DFT results

DFT (PBE) predicts that As₂O₇Th (Cmcm) has a cell volume V (Z = 4) of 830.8 Å³. DFT (r2SCAN) predicts that Fe₃RhY₂ (R3̄m) has a cell volume (hexagonal axes, Z = 3) of 309.1 Å³. vdW-DF-cx predicts that cubic BaTiO3 (Pm-3m) has a unit cell volume (Z = 1) of 62.95 Å³. DFT (PBEsol) predicts that MoP₄Ta₂W (P3m1) has a unit-cell volume of 118.2 Å³ and a number of formula units Z of 1. PET-OMat-S (machine-learned potential) gives S₆V₅ (P3̄1c) a cell volume V (Z = 2) of 328.1 Å³. r²SCAN+U gives Nb₃O₅V (P1̄) a unit cell volume of 217.1 Å³ and a number of formula units Z of 2. N12 gives Al₃Pt₄Ti (P4/mmm) a cell volume of 116.8 Å³ and a number of formula units Z of 1. DFT (PBE) gives CoP3 (Im-3) a volume of the conventional unit cell of 460.3 Å³ and a number of atoms in the cell of 32. SCAN gives B3 zinc oxide a conventional cell volume (Z = 4) of 94.33 Å³ and a volume per atom of 11.79 Å³. DFT (PBEsol) predicts that K2NiF6 (Fm-3m) has a conventional cell volume (Z = 4) of 524.2 Å³. r²SCAN0 predicts that Cu₄S₇SeSn₂Zn₂ (Pm) has a unit-cell volume of 324.3 Å³ and a number of formula units Z of 1. DFT-LDA predicts that 9R lithium has a volume of the conventional unit cell (hexagonal axes, 9 atoms) of 169.2 Å³. rVV10 predicts that HfPd₂Sr (P4/mmm) has a unit-cell volume of 89.30 Å³ and a number of atoms in the cell of 4. MS2 gives Al₃Hf₂Pt₃Zr (Amm2) a unit-cell volume (Z = 2) of 310.1 Å³. MACE-MPA-0 (machine-learned potential) predicts that N₂SrZr (R3̄m) has a unit cell volume (hexagonal axes) of 176.5 Å³ and a number of atoms in the cell of 12. r²SCAN+rVV10 predicts that HfO₆Pb₂Sn (P4/mmm) has a conventional cell volume of 137.1 Å³ and a number of atoms in the cell of 10. DFT-LDA gives AlP (aluminum phosphide) (P4₂/mnm) a volume of the unit cell (8 atoms) of 168.0 Å³. r²SCAN+rVV10 gives MnS₄Sb₂ (R3̄m) a unit cell volume (hexagonal axes, 21 atoms) of 468.9 Å³ and a volume per atom of 22.33 Å³. DFT (r2SCAN) predicts that C₂TaV (Pmm2) (remark: doubtful) has a unit cell volume (Z = 1) of 42.06 Å³ and a volume per atom of 10.52 Å³. DFT (r2SCAN) gives A15 AlV₃ a volume of the unit cell of 109.6 Å³, a number of atoms in the cell of 8 and a volume per atom of 13.70 Å³. hybrid DFT (HSE06) gives AlCoSb (F4̄3m) a cell volume V of 195.8 Å³, a number of formula units Z of 4 and a volume per atom of 16.32 Å³. DFT-LDA gives Ca₂MgTe₃ (P3̄m1) a cell volume of 169.5 Å³ and a number of atoms in the cell of 6. DFT (PBEsol) predicts that Ni₃Zr₂ (Cmce) has a volume of the conventional unit cell (Z = 4) of 297.6 Å³. PET-OMat-S (machine-learned potential) gives HfWTi2O8 (Cmm2) a unit cell volume (24 atoms) of 279.4 Å³. DFT (PBEsol) gives fcc titanium a volume of the unit cell of 66.47 Å³ and a number of atoms in the cell of 4. PBE+D3(BJ) gives As₂Se₃ (arsenic triselenide) (P2₁/c) a unit cell volume (Z = 4) of 481.2 Å³. DFT (r2SCAN) gives BaSiZn₃ (I4mm) (remark: doubtful: two programs disagree under PBEsol) a unit-cell volume (10 atoms) of 210.1 Å³. r²SCAN+SOC predicts that Ir₃Pb₂Sn (R32) has a cell volume (hexagonal axes) of 737.9 Å³, a number of formula units Z of 6 and a volume per atom of 20.50 Å³. DFT (r2SCAN) predicts that CoMn (R3̄m) has a unit-cell volume (hexagonal axes) of 147.0 Å³ and a number of atoms in the cell of 12. PET-MAD-S 1.6+D3(BJ) (machine-learned potential) predicts that C16F8I2 (P21/c) has a unit cell volume of 785.3 Å³ and a number of formula units Z of 2. PET-OMAD-S (machine-learned potential) gives BiN₄NbZn₂ (Pm) a conventional cell volume (8 atoms) of 104.6 Å³. hybrid DFT (HSE06) predicts that BiHfZr (I4/mmm) has a unit cell volume (Z = 4) of 279.8 Å³.